Calculations on PrBiS2Cl2 (P4mm) with PBE+D3(BJ) yield a volume of the unit cell (6 atoms) of 135.3 Å³ and a volume per atom of 22.54 Å³.
With rigid-ion Morse (force field), we obtain for Al2 O5 Sn1 (Cmcm, orthorhombic) a unit-cell volume (32 atoms) of 345.4 Å³ and a volume per atom of 10.79 Å³.
Calculations on Er (P63/mmc) with MS2 yield a unit cell volume of 58.80 Å³ and a number of atoms in the cell of 2.
With PBE+D3, we obtain for beta-uranium trioxide (P2_1, monoclinic) a unit-cell volume of 619.6 Å³ and a number of atoms in the cell of 40.
With SevenNet-0 (machine-learned potential), we obtain for PtPb (P63/mmc) a volume of the unit cell of 92.21 Å³ and a number of atoms in the cell of 4.
Calculations on calcite-type aluminum orthoborate with DFT-PBEsol yield a volume of the unit cell (hexagonal axes) of 238.3 Å³, a number of atoms in the cell of 30 and a volume per atom of 7.943 Å³.
Calculations on Ba3 Fe2 O21 Ta6 (C2/c, monoclinic) with r2SCAN+U yield a unit cell volume (Z = 4) of 1729 Å³.
With rev-vdW-DF2, we obtain for In2Ga4TeS3Se2 (Cm) a cell volume (24 atoms) of 621.1 Å³.
With DFT-r2SCAN, we obtain for Si4 Ti2 V1 Zr1 (Pmm2, orthorhombic) a cell volume of 123.0 Å³ and a number of formula units Z of 1.
With MACE-MPA-0 (machine-learned potential), we obtain for Ni4AuIn (C2/m) a unit cell volume (12 atoms) of 163.1 Å³.
With DFT-r2SCAN, we obtain for rubidium disulfide (Rb2S2) (P-62m, hexagonal) a cell volume V of 418.7 Å³ and a number of formula units Z of 3.
Calculations on TlFeO2 (R32) with DFT-r2SCAN yield a unit-cell volume (hexagonal axes, Z = 6) of 383.0 Å³.
With DFT-PBEsol, we obtain for K6O2Se (P-31m) a volume of the conventional unit cell of 281.9 Å³ and a number of formula units Z of 1.
Calculations on Cu3AsS2Se2 (C2) with DFT-HSE06 yield a cell volume V of 319.7 Å³ and a number of formula units Z of 2.
Calculations on Zr3Tc2Zn (P4/mmm) with DFT-r2SCAN yield a unit cell volume of 108.1 Å³ and a number of formula units Z of 1.
With r2SCAN+D3(BJ)-ATM, we obtain for CsTaOBr2Cl2 (C2) a unit cell volume of 386.7 Å³ and a number of atoms in the cell of 14.